ThSe(100) [Fm-3m]/HfS2(0001) [P-3m1] stack
functional: r2SCAN+rVV10
closest atomic contact across the interface: 2.70 angstrom
interfacial dipole energy: -2.36 eV

rubidium pentahydrogen bis(phosphate) (RbH5P2O8) in C2/c
functional: DFT (r2SCAN)
formation energy relative to the convex hull: 0.0 meV atom⁻¹
E_coh per atom: 4.42 eV atom⁻¹
density: 2.49 g/cm^3

NaTlYCl5 in C2/c
functional: r2SCAN+rVV10
average net Bader charge per Na atom: 0.88 e
average net Bader charge per Tl atom: 0.79 e
average net Bader charge per Y atom: 2.19 e
average net Bader charge per Cl atom: -0.77 e

Ca15Ti15Tc2O48 in P1
functional: hybrid DFT (HSE06)
calculated energy gap: 1.83 eV